Simulation summary

Task: estimate the rSCAN result for Pt₂Al₃ [P-3m1].
Answer: volume of the conventional unit cell 79.61 Å³ and number of formula units Z 1

Q: What does r2SCAN give for Au₂Si₃Bi [Pmma]?
A: The volume of the unit cell (72 atoms) is 1556 Å³.

Q: What does r2SCAN give for Sc2IrAg [P4/mmm]?
A: The unit cell volume (Z = 1) is 71.75 Å³ and the volume per atom is 17.94 Å³.

Task: estimate the r2SCAN result for TiPdGe [P63mc].
Answer: unit cell volume 95.97 Å³ and number of formula units Z 2